{"compound": "Be(OH)F", "space_group": "Cc", "method": "DFT-PBEsol", "largest transverse coefficient e31,f of a clamped film [C/m²]": 0.55, "largest harvesting figure e31,f²/ε [GPa]": 6.3}